First-principles data

## MgZn (Pmma)
r²SCAN results
volume of the conventional unit cell (4 atoms): 68.88 Å³

## Mo-Ni-Al compound MoNi2Al (No. 123)
BLYP results
volume of the unit cell (4 atoms): 52.45 Å³
volume per atom: 13.11 Å³

## AuCd-type MoPt
r²SCAN results
unit cell volume: 60.67 Å³
number of formula units Z: 2
volume per atom: 15.17 Å³

## indium tin antimonide (InSnSb) (No. 107)
r²SCAN results
cell volume V: 168.1 Å³
number of atoms in the cell: 6

## GeSi7C8 (No. 156)
r²SCAN results
volume of the unit cell (16 atoms): 168.3 Å³
volume per atom: 10.52 Å³

## La-Ni-Au compound La12Ni6Au (No. 204)
r²SCAN results
cell volume V: 1030 Å³
number of formula units Z: 2
volume per atom: 27.10 Å³

## Sr-Pd-Cu compound Sr2PdCu (No. 160)
r2SCAN+D3(BJ) results
cell volume (hexagonal axes, Z = 3): 376.9 Å³

## barium zirconium titanium oxide (Ba3ZrTi2O9) (No. 123)
rigid-ion Morse (force field) results
unit cell volume: 203.0 Å³
number of atoms in the cell: 15